Computed values

Sn3SSe5 (space group P3m1) by PBE+D3(BJ) => volume of the conventional unit cell 224.5 Å³, number of atoms in the cell 9
V4MoO13 (space group Pm) by r2SCAN => volume of the conventional unit cell (36 atoms) 467.6 Å³
ScSe2 (space group P-1) by PBEsol => volume of the conventional unit cell 138.9 Å³, number of atoms in the cell 6
ZrTiN2 (space group R-3m) by PBE => volume of the conventional unit cell (hexagonal axes) 130.5 Å³, number of formula units Z 3
InGaSb4 (space group P-3m1) by r²SCAN+rVV10 => volume of the conventional unit cell 160.6 Å³, number of formula units Z 1, volume per atom 26.76 Å³
Sn2GeSi (space group P4/nmm) by r2SCAN => volume of the conventional unit cell 182.8 Å³, number of formula units Z 2
ZrTi2SSe5 (space group Cm) by BEEF-vdW => volume of the conventional unit cell (Z = 2) 446.2 Å³
Ti3SiN2 (space group P6_3/mmc) by r2SCAN => volume of the conventional unit cell 135.6 Å³, number of formula units Z 2